Simulation summary

## wurtzite ZnO, -0.75% biaxial strain parallel to (0001)
DFT-PBE results
computed bandgap: 0.79 eV
lab value: unstrained ZnO (P63mc): band gap = 3.2 eV (300 K)

## antiperovskite MgCNi3
DFT-PBEsol results
length of lattice vector a: 3.772 Å
calculated density: 6.571 g/cc
mean nearest-neighbour (NN) spacing: 2.042 Å
shortest Mg–X distance (X in the first shell): 2.667 Å
maximum first-shell bond length around magnesium: 2.667 Å
lab value: a = 3.811 Å (cubic antiperovskite)

## Ba2Ca2Bi2O (I4/mmm), (001) surface plane, atoms: as cut
r2SCAN+rVV10 results
surface semilocal IP: 2.59 eV
surface χ (semilocal DFT): 1.95 eV

## Fe9NbO16 (P2_1)
r2SCAN+U results
V/N: 11.5 Å3/atom

## Na2Cu2ZnTe3 (Imm2)
DFT-r2SCAN results
computed smallest direct gap: 0.43 eV

## V3MoO8 (Cmmm)
DFT-r2SCAN results
modulus of rigidity (G): 116 GPa
modulus of elasticity: 298 GPa

## costibite CoSbS
DFT-r2SCAN results
calculated density: 6.92 g/cc
E_hull (compound itself excluded from the hull): 10 meV atom⁻¹
cohesive energy (E_coh): 3.77 eV atom⁻¹
electronic DOS g(E_F): 0.04 per eV per atom
lab value: density = 6.87 g/cm³ (marcasite type, 298 K, ordered, mineral costibite, X-ray density)

## Pb4MnSe5 (R-3m)
r2SCAN+rVV10 results
hole effective mass in the heaviest direction: 0.20 m₀
DOS effective mass m_d* for holes: 0.16 m₀
splitting between the top two valence bands at the VBM: 1.13 eV
smallest separation ΔE_min to the next band for near-edge hole states: 0.81 eV

## TaRu2Al (P4/mmm), Pt substituting for Ru, 1 in 16
DFT (LDA) results
remark: doubtful: it includes the strain energy of another functional's geometry
substitution energy E_sub: 0.31 eV

## K2MgCl4 (I4/mmm)
DFT-r2SCAN results
calculated density: 2.13 g/cc
cohesive energy (E_coh): 3.45 eV atom⁻¹

## ThMoB4 (Cmmm)
DFT-PBE results
calculated density: 9.04 g/cc
E_hull (compound itself excluded from the hull): -22 meV atom⁻¹
cohesive energy (E_coh): 6.85 eV atom⁻¹
electronic DOS g(E_F): 0.49 per eV per atom
lab value: density = 9.05 g/cm³ (X-ray density, X-ray diffraction)

## Tl2Te3 (Pnma)
DFT-r2SCAN results
remark: without LO-TO splitting
highest Γ-point phonon frequency: 148 cm⁻¹

## rock-salt SnP
DFT-r2SCAN results
electrical resistivity at 300 K: 9.1 μΩ-cm

## RuAl2B6 (R-3m), R-3m chemical order, 67% hetero-pairs
DFT-PBE results
length of lattice vector a: 5.212 Å
c-axis lattice parameter: 9.880 Å
calculated density: 4.713 g/cc
mean nearest-neighbour (NN) spacing: 1.954 Å

## In2SeS (P3m1), nanosheet, 3-layer-thick film
PET-MAD-S 1.6+D3(BJ) (machine-learned potential) results
cleavage energy: 0.29 J m-2

## rock-salt MgTe
HSE06@PBE results
computed bandgap: 1.09 eV
lab value: MgTe (phase not stated): band gap = 3.49 eV

## Sr2Ni5Ge3 (R-3m)
DFT (LDA) results
calculated density: 6.87 g/cc
electronic DOS g(E_F): 0.53 per eV per atom

## michenerite (BiPdTe)
DFT-r2SCAN results
integrated solar absorptance A_sol of an optically flat surface: 42 %
localised surface plasmon Q factor (−ε_1/ε_2) for 633 nm light: 0.00
R at 633 nm: 53 %
visible light transmittance of a film 10 nm thick: 19 %

## InGaSe2 (R3m), nanosheet, 1-layer
DFT (LDA) results
cleavage energy: 0.23 J m-2

## Zr2Mo3Ir (P6_3/mmc)
DFT-r2SCAN results
calculated density: 10.34 g/cc
E_hull (compound itself excluded from the hull): 26 meV atom⁻¹
cohesive energy (E_coh): 6.26 eV atom⁻¹
electronic DOS g(E_F): 0.84 per eV per atom

## BaMnO4 (I4_1/amd)
DFT-r2SCAN results
calculated density: 4.06 g/cc
cohesive energy (E_coh): 4.92 eV atom⁻¹
electronic DOS g(E_F): 0.719 per eV per atom
lab value: BaMnO4 (Pnma): density = 4.85 g/cm³

## TlBi2O4Br (P4/mmm)
DFT-HSE06 results
computed smallest direct gap: 2.99 eV

## Cu2RhPt (P4mm)
DFT-PBEsol results
E_f: -0.01 eV atom⁻¹

## Tl2CuScBr6 (Fm-3m)
DFT-r2SCAN results
DOS effective mass m_d* for holes: 10.385 m₀
splitting between the top two valence bands at the VBM: 0.00 eV
ratio of the larger to the smaller of the average electron and hole effective masses: 1.74
averaged effective mass of the heavier carrier type (electron or hole): 2.83 m₀